DFT results

[r²SCAN] orthorhombic FePdP (iron palladium phosphide) (Pnma): ΔEf = -0.37 eV/atom
[r²SCAN+rVV10] monoclinic K2Mg2SeS2 (C2/m): ΔEf = -1.51 eV/atom
[r²SCAN+rVV10] orthorhombic Ti3PtN (titanium platinum nitride) (Cmcm): ΔEf = -1.34 eV/atom
[r²SCAN] Ca6Au5Sn (Immm): ΔEf = -0.80 eV/atom
[r²SCAN] ZrNb2O (P4/nmm): ΔEf = -1.35 eV/atom
[r²SCAN] monoclinic SrNdCuGaO5 (Cm): ΔEf = -2.47 eV/atom
[r²SCAN] Mg3Au2Ga (P4/mmm): ΔEf = -0.45 eV/atom
[r²SCAN+D3(BJ)] Zr2IClBr4 (Pm): ΔEf = -1.78 eV/atom
[HSE06] La2ZrO5 (Pnma): ΔEf = -3.59 eV/atom
[GGA-PBEsol] tetragonal Sc2Ag3 intermetallic (I4/mmm): ΔEf = -0.31 eV/atom
[r²SCAN] monoclinic Nb3S3SeTe2 (Cm) (remark: doubtful: it includes the strain energy of another functional's geometry): ΔEf = -0.95 eV/atom
[PET-OMat-S (machine-learned potential)] trigonal CdHgTe2 (cadmium mercury telluride) (P3m1): ΔEf = -0.31 eV/atom
[GGA-PBEsol] tetragonal La3Cu intermetallic (P4/mmm): ΔEf = -0.04 eV/atom
[RPA@r²SCAN] tetragonal CdIrLi2 intermetallic (I4/mmm): ΔEf = -0.07 eV/atom
[r²SCAN] Ho5NiPb3 (P63/mcm): ΔEf = -0.66 eV/atom
[r²SCAN+rVV10] triclinic C11H9F2NO2 (P-1): ΔEf = -0.37 eV/atom
[r²SCAN+U+rVV10] FeZrCl6 (P-31c): ΔEf = -1.76 eV/atom
[HSE06] orthorhombic Co3Si (cobalt silicide) (Cmcm) (remark: doubtful: it includes the strain energy of another functional's geometry): ΔEf = -0.20 eV/atom
[r²SCAN] Sc4PtNi2Sn (R-3m): ΔEf = -0.72 eV/atom
[r²SCAN] Na3Cu26 (P4/mmm): ΔEf = 0.04 eV/atom
[r²SCAN] monoclinic RaSi7N10 (Pc): ΔEf = -1.33 eV/atom
[r²SCAN+rVV10] C13H11N3O3 (Pc): ΔEf = -0.09 eV/atom
[r²SCAN] orthorhombic EuY3 intermetallic (Imm2): ΔEf = 0.03 eV/atom
[r²SCAN] LuBiS3 (Pnma): ΔEf = -1.35 eV/atom
[r²SCAN] tetragonal TiTaPd intermetallic (P4/nmm): ΔEf = -0.32 eV/atom
[MACE-MPA-0 (machine-learned potential)] Zr2Tl (I4/mmm): ΔEf = -0.08 eV/atom
[r²SCAN] Ce2CuGe (Pmn21): ΔEf = -0.53 eV/atom
[r²SCAN] cubic KY3F10: ΔEf = -4.30 eV/atom
[r²SCAN+rVV10] tetragonal Rb2KZnCl5 (rubidium potassium zinc chloride) (I4/mcm): ΔEf = -2.04 eV/atom
[GGA-PBEsol] rhombohedral Rb2Au6SnSi (rubidium gold tin silicide) (R3m): ΔEf = -0.21 eV/atom
[r²SCAN] BaPd(IO3)4 (P1): ΔEf = -0.73 eV/atom
[HSE06+D3] cubic Zn6SbAs3 (Ia-3): ΔEf = -0.08 eV/atom